First-principles data

Compound & Space group & System & Functional & Remark & Result \\
\hline
orthorhombic Mo1 Ni3 & Pmmn & - & r2SCAN & - & energy of formation -0.1 eV/atom \\
tetragonal Ge1 Mg2 N4 Sn1 & I-4 & - & B3LYP & - & elastic constant C33 193.0 GPa; elastic constant C44 122.9 GPa; Poisson's ratio (Hill average) 0.262; longitudinal speed of sound in a polycrystal 7.250 km/s; transverse speed of sound in a polycrystal 4.117 km/s; elastic Debye temperature 579.1 K \\
tetragonal Ge1 Hg2 P4 Sn1 & I-4 & on the lattice of Hg2SnSiP4 & r2SCAN+SOC & - & computed band gap 0.3 eV \\
orthorhombic In2 Mg3 Rh3 & Pmmm & - & r2SCAN & - & resistivity times mean free path along worst axis 24.1 ×10⁻¹⁶ Ω m² \\
triclinic Bi25 Fe1 O39 & P1 & - & r2SCAN+U & - & elastic constant (C44) 31.4 GPa; elastic constant (C55) 38.8 GPa; elastic constant (C66) 38.6 GPa; elastic constant (C14) 2.4 GPa; elastic constant (C15) 1.7 GPa; elastic constant (C16) 0.3 GPa \\
orthorhombic Fe2 Ni1 Pt6 & Fmmm & - & r2SCAN & - & nearest neighbours (Fe–Pt) 2.58 Å; nearest neighbours (Ni–Pt) 2.62 Å \\
cubic Ag1 Pd2 Sb1 & Fm-3m & - & PET-MAD-S 1.6 (machine-learned potential) & without LO-TO splitting & top optical phonon 145 cm-1 \\
RuSi4P4 & P1 & - & r2SCAN & - & electronic permittivity 13.5; ionic permittivity 2.96; refractive index 3.67; birefringence 0.101; reflectance below the gap 0.327; electronic polarisability 29.1 Å³ per formula unit \\
tetragonal Al1 Au2 B1 Se4 & I-4 & - & PBEsol & doubtful: the gap is so narrow that the bands may be inverted & hole mass (harmonic mean over directions) 0.121 m_e \\
cubic B12 La1 Sr1 & Fm-3m & - & r2SCAN & - & absorption of a small sphere in water (400 to 700 nm) 7.4 μm²/μm³; absorption of a small sphere in water (700 to 1350 nm) 20 μm²/μm³ \\
ortho-II Ba4Y2Cu6O13 & - & - & r2SCAN & - & shear modulus 56.3 GPa; Young's modulus 144 GPa; Poisson ratio 0.28; density 6.28 g/cm³; hydrostatic bulk modulus 101 GPa; universal anisotropy index 0.81 \\
rutile MnF2 & - & (1 0 1) face, F termination above Mn, from the bulk band edges & HSE06 & - & surface electron affinity 2.3 eV \\